Simulation summary

r²SCAN predicts that Ge_Si substitutional defect at the Si(111)/C49-TiSi₂(131) interface (sheet concentration of 1.3×10¹⁴ atoms/cm²) (remark: an idealized interface; this method failed its lab check) has an energy change on moving the impurity from bulk silicon to the interface of -0.07 eV, a difference in dopant formation energy, interface minus bulk C49-TiSi₂ of -0.37 eV, an E_seg(from bulk Si) − E_seg(from bulk C49-TiSi₂) of 0.30 eV and a ΔφBn, doped minus clean interface of -0.01 eV.
r²SCAN gives C49-TiSi₂(131)/Si(111) interface with W substituted for Ti (sheet concentration of 1.3×10¹⁴ atoms/cm²) (remark: an idealized interface; this method failed its lab check) a difference in dopant formation energy, interface minus bulk C49-TiSi₂ of -1.27 eV and a ΔφBn, doped minus clean interface of -0.03 eV.
HSE06 gives Sb in place of N at the interface of Pt(311) on GaN(10-10) (2.02×10¹⁴ per cm²) (remark: a nearly equal site gives another shift; a lone dopant may differ; an idealized interface; the same calculation in r2SCAN failed its lab check on Si and Ge) an impurity segregation energy (interface minus bulk GaN) of -6.94 eV and a ΔφBn, doped minus clean interface of -1.06 eV.
r²SCAN gives interstitial H at the Sc₃Si₅(112̄0)/Si(001) interface (sheet concentration of 0.56×10¹⁴ atoms/cm²) (remark: an idealized interface; this method failed its lab check) an energy change on moving the impurity from bulk silicon to the interface of -1.61 eV, an impurity segregation energy (interface minus bulk Sc₃Si₅) of -0.01 eV and a ΔφBn, doped minus clean interface of 0.00 eV.